Simulation summary

hexagonal Ba3MgTe2S3 (space group No. 189) was studied in r2SCAN+rVV10, where its volume of the conventional unit cell (18 atoms) equals 543.2 Å³.
monoclinic gadolinium metaborate (GdB3O6) (space group No. 14) was studied in r2SCAN, where its volume of the conventional unit cell equals 456.0 Å³ and its number of formula units Z equals 4.
Within r2SCAN+rVV10, monoclinic CdRuCl6 (space group No. 12) is found to have a volume of the conventional unit cell of 450.1 Å³ and a number of atoms in the cell of 16.
tetragonal AuAlI4 (space group No. 82) was studied in HSE06, where its volume of the conventional unit cell equals 505.2 Å³, its number of atoms in the cell equals 12 and its volume per atom equals 42.10 Å³.
rhombohedral Bi3InO6 (space group No. 146) was studied in r2SCAN+U, where its volume of the conventional unit cell (hexagonal axes, Z = 3) equals 462.6 Å³.
Within r2SCAN, orthorhombic Y4Pt2N (space group No. 55) is found to have a volume of the conventional unit cell of 317.1 Å³ and a number of atoms in the cell of 14.
rhombohedral PbTi(BO3)2 (space group No. 148) was studied in r2SCAN, where its volume of the conventional unit cell (hexagonal axes) equals 342.3 Å³ and its number of formula units Z equals 3.
Within SOGGA, tetragonal Rh5PtAu2Zn4 (space group No. 139) is found to have a volume of the conventional unit cell of 332.5 Å³ and a number of formula units Z of 2.
Within PBEsol, Yb2Ni4AsP3 (space group Amm2) (remark: doubtful: it relaxed to a cell whose proportions differ from the given one's by over 8%) is found to have a volume of the conventional unit cell of 278.9 Å³ and a number of formula units Z of 2.
Within PBE+D3(BJ), orthorhombic In5P2As2Sb (space group No. 44) is found to have a volume of the conventional unit cell of 574.9 Å³ and a number of formula units Z of 2.
Within PBEsol, orthorhombic Ta2Pd3 (space group No. 69) is found to have a volume of the conventional unit cell of 311.3 Å³, a number of formula units Z of 4 and a volume per atom of 15.57 Å³.
C15 UIr2 was studied in r2SCAN (remark: doubtful), where its volume of the conventional unit cell equals 427.7 Å³ and its number of atoms in the cell equals 24.
Within BLYP, monoclinic Na3RbAg2Bi2 (space group No. 6) is found to have a volume of the conventional unit cell of 266.1 Å³ and a number of atoms in the cell of 8.
Within r2SCAN+U+rVV10, CrMo7Br16Cl8 (space group Cm) is found to have a volume of the conventional unit cell (Z = 2) of 1814 Å³.
monoclinic La8Ga16O35Te (space group No. 8) was studied in r2SCANh, where its volume of the conventional unit cell equals 1668 Å³ and its number of atoms in the cell equals 120.
Within HSE06, hexagonal Y2ScGa6 (space group No. 191) is found to have a volume of the conventional unit cell of 182.3 Å³, a number of formula units Z of 1 and a volume per atom of 20.26 Å³.